Calculated properties

formula & space group & functional & volume of the unit cell (16 atoms) [Å³] & volume per atom [Å³] \\
\hline
monoclinic CuAuF6 & C2 & r²SCAN & 197.2 & 12.33 \\